Simulation summary

According to r²SCAN+U+rVV10, Ni3BiO6 [P-31c, #163] has a mass density of 7.49 g/cm³ and a formation energy ΔEcp relative to the most competing phases of 28 meV atom⁻¹.
According to PBEsol, GaAlMnTi [I4/mmm, #139] has a mass density of 5.904 g/cm³, a mean nearest-neighbour distance of 2.623 Å, a lattice parameter a of 3.880 Å, a cell parameter along the c axis of 14.91 Å, an average nearest-neighbor distance around Al (CN = 12) of 2.710 Å and an average nearest-neighbor distance around Ga (CN = 12) of 2.709 Å.